Computed values

r2SCAN meta-GGA gives Ta2RuAu [I4/mmm] a calculated band gap of 0.00 eV.

r2SCAN+rVV10 predicts that triclinic C18H22N4O6 [#2] has an energy above hull of 150 meV/atom, a cohesive energy of 4.87 eV/atom and a density of 1.51 g/cm³.

r2SCAN+rVV10 predicts that monoclinic Sc3Te2S2 [#12] has a shear modulus of 38 GPa and a Young's modulus of 96 GPa.

r2SCAN meta-GGA predicts that triclinic Y4Al4O11 [#1] (remark: signs depend on the cell's orientation) has a piezoelectric strain coefficient (d21) of 0.6 pC/N, a piezoelectric strain coefficient (d22) of -0.6 pC/N, a piezoelectric strain coefficient (d23) of 0.2 pC/N, a piezoelectric strain coefficient (d24) of 1.1 pC/N, a piezoelectric strain coefficient (d25) of -0.9 pC/N and a piezoelectric strain coefficient (d26) of -0.6 pC/N.

r2SCAN+U predicts that monoclinic CsUCl4 [#15] has an electron density of states mass of 2.8 m_e, an effective density of conduction states at 300 K of 1.2e+20 per cm³, a distance to the next conduction band of its spin of 1.29 eV, a distance to the conduction bottom of the other spin of 1.08 eV, a hole mass of 0.50 m_e and a hole density of states mass of 2.0 m_e.

r2SCAN meta-GGA gives a (010)-oriented monoclinic Bi2NiCoO6 surface [#14] (O termination above O and Bi) a moment within spheres of topmost atoms (Ni) of 1.52 μB.

r2SCAN+D3(BJ)-ATM gives orthorhombic NaH6PO6 [#19] (under an applied pressure of 7.5 GPa) a mean electronic relative permittivity of 2.371 and a long-wavelength refractive index (mean over directions) of 1.540. Experiment gives NaH6PO6 (P212121) at ambient pressure a refractive index of 1.4629 (single value).

r2SCAN meta-GGA predicts that trigonal Ti2Co3In [#164] has a bulk modulus of 159 GPa.

r2SCAN meta-GGA gives tetragonal KCaHF2 [#123] a nearest neighbours (Ca–F) of 2.21 Å, a nearest neighbours (Ca–H) of 2.21 Å and a nearest neighbours (K–F) of 3.12 Å.

r2SCAN meta-GGA gives tetragonal Zr2Ni2AlSb [#122] (T = 300 K) a frequency below which heat is carried in 100 nm grains (50%) of 93 cm-1 and a frequency below which heat is carried in 100 nm grains (90%) of 170 cm-1.

HSE06+BSE predicts that orthorhombic SiO2 [#40] has a binding energy of the lowest direct exciton of 1.347 eV and a refractive index at 589 nm with excitons of 1.527. As measured, SiO2 (quartz) has a refractive index of 1.544 (at 589 nm, single tabulated index). As measured, SiO2 (α-quartz, P3121) has an exciton binding energy of 0.6 eV (single crystal, approximate, absorption edge minus first exciton peak).

r2SCAN meta-GGA predicts that LaPa3N6 [P21/m] has a formation energy of -1.88 eV per atom.

r2SCAN meta-GGA predicts that tetragonal HfTiV2Ge2 [#107] has an elastic constant (C11) of 185 GPa, an elastic constant (C12) of 140 GPa, an elastic constant (C13) of 79.5 GPa, an elastic constant (C33) of 312 GPa, an elastic constant (C44) of 92.0 GPa and an elastic constant (C66) of 154 GPa.

GGA-PBEsol predicts that Cs2Cd3Te4 [Ibam] has a shear modulus of 9 GPa and a Young's modulus of 23 GPa.

r2SCAN meta-GGA predicts that orthorhombic Sc2Se [#63] has a plasma energy (a) of 2.4 eV, a plasma energy (b) of 3.1 eV and a plasma energy (c) of 1.5 eV.

r2SCAN+U+rVV10 gives orthorhombic C3H9Cl3MnN2O2 [#29] an elastic constant (C11) of 31.3 GPa, an elastic constant (C12) of 13.2 GPa, an elastic constant (C13) of 12.4 GPa, an elastic constant (C22) of 31.1 GPa, an elastic constant (C23) of 12.9 GPa and an elastic constant (C33) of 40.2 GPa.